Calculated properties

formula, space group, case, method, remark, result
monoclinic wolframite-type copper tungstate, "P2/c, #13", -, HSE06, not the ground state; doubtful: two programs disagree under PBEsol, lattice parameter b 5.507 angstrom; unit-cell parameter c 5.087 angstrom; minimum distance from W to its nearest neighbors 1.764 angstrom; maximum first-shell W–neighbour separation r_max 2.136 angstrom
VF2Cl2, "P2/c, #13", pressurized to 6 GPa, r²SCAN+D3(BJ), doubtful: two programs disagree under rVV10, lattice parameter b 7.180 angstrom; minimum distance from F to its nearest neighbors 1.860 angstrom; maximum first-shell F–neighbour separation r_max 1.860 angstrom